Simulation summary

[PET-MAD, harmonic (on a structure that the potential relaxed and DFT didn't)] MgZnTh₂N₄ in Pmc2₁: MLIP ratio of the top to the bottom of the first phonon gap (1 if gapless) = 1, zero-point energy from a machine-learned potential = 52.9 meV per atom, vibrational entropy at 298 K from a machine-learning potential = 191.2 J/(mol K), MLIP harmonic C_V(298 K) = 166.4 J/(mol K)
[PET-OMat, harmonic, on a structure that the potential relaxed and DFT didn't] Li₃MgCo₄O₈ in R-3m: MLIP ratio of the top to the bottom of the first phonon gap (1 if gapless) = 1, zero-point energy from a machine-learned potential = 68.9 meV per atom, vibrational entropy at 298 K from a machine-learning potential = 251 J/(mol K)
[PET-MAD, harmonic (on a structure that the potential relaxed and DFT didn't)] NaAuTe in P6₃/mmc, element: Na: MLIP ratio of the top to the bottom of the first phonon gap (1 if gapless) = 1.08, zero-point energy from a machine-learned potential = 15.9 meV per atom, vibrational entropy at 298 K from a machine-learning potential = 157.2 J/(mol K), MLIP harmonic C_V(298 K) = 73.5 J/(mol K), Na-projected average phonon frequency ⟨ω⟩ (ML potential) = 100 cm⁻¹, one-dimensional root-mean-square displacement of sodium at 298 K (MLIP) = 0.213 Å
[PET-OMat, harmonic, on a structure that the potential relaxed and DFT didn't] Co₃Ni₂Zn in P4/mmm: MLIP ratio of the top to the bottom of the first phonon gap (1 if gapless) = 1, zero-point energy from a machine-learned potential = 34.5 meV per atom, vibrational entropy at 298 K from a machine-learning potential = 177.6 J/(mol K)